{"compound": "Bi₂Te₂S", "space_group": "C2/m", "method": "r²SCAN+D3(BJ)", "volume of the conventional unit cell [Å³]": 318.4, "number of formula units Z": 2}
{"compound": "CdZnSn₂As₄", "space_group": "I4̄", "method": "MACE-MPA-0 (machine-learned potential)", "volume of the conventional unit cell [Å³]": 444.3, "number of atoms in the cell": 16}
{"compound": "Rb₃KHg₂Pb₂", "space_group": "Pm", "method": "DFT-r2SCAN", "volume of the conventional unit cell [Å³]": 335.9, "number of formula units Z": 1}
{"compound": "pyrite FeS2", "space_group": "Pa-3", "method": "r²SCAN+D3", "volume of the conventional unit cell (Z = 4) [Å³]": 155.3, "volume per atom [Å³]": 12.94}